1. Sr4SnRuO8 in P4/mmm: r²SCAN luminous transmittance of a 10 nm thick film 87 %, hyperbolic bandwidth 0.62 eV, mean interband ε″ (800–2500 nm) 0.00
2. Y3MgSc3S8 in R-3m: r²SCAN luminous transmittance of a 10 nm thick film 87 %, hyperbolic bandwidth 0.00 eV, mean interband ε″ (800–2500 nm) 2.8
3. Y3SeO7 in C2221: r²SCAN luminous transmittance of a 10 nm thick film 90 %, hyperbolic bandwidth 0.62 eV, mean interband ε″ (800–2500 nm) 0.15
4. ScZr2N3 in Immm: r²SCAN luminous transmittance of a 10 nm thick film 81 %, hyperbolic bandwidth 0.00 eV, mean interband ε″ (800–2500 nm) 11
5. KCo2S2 in I4/mmm: r²SCAN luminous transmittance of a 10 nm thick film 51 %, hyperbolic bandwidth 0.34 eV, mean interband ε″ (800–2500 nm) 3.5
6. Tl2PtI5 in Fmmm: r²SCAN+rVV10 luminous transmittance of a 10 nm thick film 70 %, hyperbolic bandwidth 1.00 eV, mean interband ε″ (800–2500 nm) 0.45
7. CaY4Se5 in I4/m: r²SCAN luminous transmittance of a 10 nm thick film 84 %, hyperbolic bandwidth 0.00 eV, mean interband ε″ (800–2500 nm) 8.7
8. Ba2SrCaAu in P4/mmm: r²SCAN luminous transmittance of a 10 nm thick film 58 %, hyperbolic bandwidth 0.00 eV, mean interband ε″ (800–2500 nm) 28